DFT results

1. La3AuIn2 in P4/mmm: r2SCAN energy above hull 40 meV/atom, cohesive energy 4.04 eV/atom, states at Fermi level 0.77 per eV per atom, unenhanced Sommerfeld coefficient 10.92 mJ/(mol K²), density 7.91 g/cm³, formation energy with spin-orbit coupling -0.708 eV/atom
2. trigonal K6CsO2 in P-31m, no. 162: r2SCAN+rVV10 energy above hull 42 meV/atom, cohesive energy 2.10 eV/atom, states at Fermi level 0.28 per eV per atom, unenhanced Sommerfeld coefficient 5.94 mJ/(mol K²), density 1.34 g/cm³
3. monoclinic Ni2Co in P2_1/m, no. 11: r2SCAN energy above hull 26 meV/atom, cohesive energy 4.67 eV/atom, states at Fermi level 1.07 per eV per atom, unenhanced Sommerfeld coefficient 7.56 mJ/(mol K²), density 9.24 g/cm³
4. tetragonal Zn12Lu in I4/mmm, no. 139: r2SCAN energy above hull 2 meV/atom, cohesive energy 1.87 eV/atom, states at Fermi level 0.18 per eV per atom, unenhanced Sommerfeld coefficient 5.5 mJ/(mol K²), density 8.24 g/cm³